Computed values

r2SCAN run on tetragonal CuMoTi2 (#123) finished: enthalpy of formation = -0.13 eV per atom
HSE06 + spin-orbit coupling run on orthorhombic aluminium vanadate (#63), mobile holes (h⁺) finished: Seebeck coefficient at 900 K and a carrier concentration of 1e+18 cm⁻³ = 756 μV K⁻¹, Seebeck coefficient at 900 K and a carrier concentration of 1e+19 cm⁻³ = 558 μV K⁻¹, Seebeck coefficient at 900 K and a carrier concentration of 1e+20 cm⁻³ = 362 μV K⁻¹, Seebeck coefficient at 900 K and a carrier concentration of 1e+21 cm⁻³ = 180 μV K⁻¹
LDA run on UPtSn (F-43m) finished: bulk elastic modulus = 136 GPa
r2SCAN+rVV10 run on monoclinic Pd4Ba3Sb4 (#12) finished: average Bader volume of Ba = 27.0 Å³, average Bader volume of Pd = 24.4 Å³, average Bader volume of Sb = 29.9 Å³
r2SCAN+rVV10 run on KLiIn2S4 (I-42m) finished: mean atomic volume = 26.6 A^3/atom
r2SCAN run on tetragonal CuBO4H4Cl (#85) finished: enthalpy of formation = -1.34 eV per atom
r2SCAN run on orthorhombic Mo4Nb (#69), (010) slab, thickness t = 4.5 Å finished: surface formation energy = 2.77 J m⁻²
r2SCAN run on YHfPtPd (F-43m) finished: mean density of states in a window of roughly ±0.2 eV centred on E_F = 0.752 states/eV per atom, ⟨v_F⟩ = 5.032 10⁵ m/s
r2SCAN+rVV10 run on rhombohedral TmTl2KCl6 (#148) finished: valence-band separation E_v1 − E_v2 = 0.06 eV
r2SCAN run on Na2Cd2F4BrCl (I4mm) (remark: doubtful) finished: directionally averaged hole effective mass (harmonic mean) = 2.183 m_0
r2SCAN+rVV10 shifted to the HSE06 gap run on trigonal Bi2LaCs3O6 (#164) finished: n_⊥c (λ = 589 nm) = 2.04, n (E ∥ c, λ = 589 nm) = 1.98
r2SCAN run on Y5Ag4Au (P4/mmm) finished: plasma frequency ω_p = 4.94 eV, RMS Fermi velocity = 6.37 ×10⁵ m/s, ρλ = 13.3 ×10⁻¹⁶ Ω m², minimum plasma frequency = 4.70 eV, max. plasma freq. = 5.05 eV, figure of merit ρλ along the optimal transport axis = 12.3 ×10⁻¹⁶ Ω m²
r2SCAN run on orthorhombic Cu6YLa5 (#71) finished: distance between the nearest yttrium and copper atoms = 2.98 Å, distance between the nearest lanthanum and copper atoms = 3.07 Å
HSE06 run on tetragonal beryllium sulphide (#136), (100) slab, terminated by Be over S, from the bulk band edges finished: surface ionisation energy = 7.13 eV
HSE06 + spin-orbit coupling run on In0.8125Ga0.1875As/Al0.8125Ga0.1875As0.25Sb0.75 on InAs(001) finished: conduction band offset (Al0.8125Ga0.1875As0.25Sb0.75 relative to In0.8125Ga0.1875As) = 1.219 eV, valence band offset (In0.8125Ga0.1875As relative to Al0.8125Ga0.1875As0.25Sb0.75) = -0.127 eV, theoretical band gap E_g of In0.8125Ga0.1875As = 0.262 eV, theoretical band gap E_g of Al0.8125Ga0.1875As0.25Sb0.75 = 1.355 eV
r2SCAN run on tetragonal InRh4Y3 (#123) finished: principal EFG component V_zz at the Rh site = 4.14 ×10²¹ V/m², η of the EFG at Rh = 0.57, principal EFG component V_zz at the In site = -0.97 ×10²¹ V/m², η of the EFG at In = 0.00, magnitude of the In quadrupole coupling constant = 18.1 MHz, highest zero-field quadrupole resonance frequency of the In nuclei = 3.01 MHz